Computed values

Q: What does r2SCAN meta-GGA give for the (100) surface of Mg(OH)F in Pnma (ending in O over H)?
A: The E<sub>CBM</sub> − E<sub>SS</sub> (lowest unoccupied surface state) is 0.36 eV and the average surface stress (f<sub>xx</sub> + f<sub>yy</sub>)/2 (positive in tension) is 0.5 N/m.